DFT results

We ran HSE06 on Fe on the Zr site (FeZr) in orthorhombic CaO3Zr and found that its zero-phonon line energy E_ZPL for capture of a hole by the defect with charge -2 is 3.81 eV, its relaxation energy for hole capture in charge state -2 is 1.13 eV, its avg. phonon energy (h⁺ capture at q = -2) is 77 meV, its Huang–Rhys factor (lower bound) for hole capture in the -2 charge state is 14.7, its ΔE_b (classical, nonradiative hole capture, q = -2) is 1.60 eV and its free-to-bound emission peak (radiative hole capture, initial q = -2) is 2.68 eV.

When Te vacancy in Y2TeSe2 (space group Immm) is calculated with r2SCAN+rVV10 with HSE06 band edges (remark: further charges may be stable), the zero-phonon line energy E_ZPL for capture of a hole by the defect with charge +1 is 1.48 eV, the relaxation energy for hole capture in charge state +1 is 0.53 eV, the avg. phonon energy (h⁺ capture at q = +1) is 18 meV, the Huang–Rhys factor (lower bound) for hole capture in the +1 charge state is 30.3, the ΔE_b (classical, nonradiative hole capture, q = +1) is 0.42 eV and the free-to-bound emission peak (radiative hole capture, initial q = +1) is 0.95 eV.

When N on the S site (NS) in Mg6S5Se (space group C2/m) (site 4g at 0 0.33 0) is calculated with r2SCAN with HSE06 band edges, the ZPL of the conduction-band-to-defect transition (initial charge state 0) is 3.03 eV, the Franck–Condon shift for electron capture at charge 0 is 0.91 eV, the average phonon energy ⟨ħω⟩ for electron trapping at a defect of charge 0 is 34 meV, the S (Huang–Rhys, lower bound) for e⁻ capture at q = 0 is 26.8, the classical CC-diagram barrier to nonradiative electron trapping by a defect of charge 0 is 1.23 eV and the luminescence band maximum for radiative capture of an electron by the defect with charge 0 is 2.12 eV.

We ran r2SCAN with HSE06 band edges on an O monovacancy (VO) in AlBa2NbO6 (space group Fm-3m) and found that its zero-phonon line energy E_ZPL for capture of a hole by the defect with charge +1 is 3.22 eV, its relaxation energy for hole capture in charge state +1 is 0.85 eV, its avg. phonon energy (h⁺ capture at q = +1) is 64 meV, its Huang–Rhys factor (lower bound) for hole capture in the +1 charge state is 13.3, its ΔE_b (classical, nonradiative hole capture, q = +1) is 1.66 eV and its free-to-bound emission peak (radiative hole capture, initial q = +1) is 2.37 eV.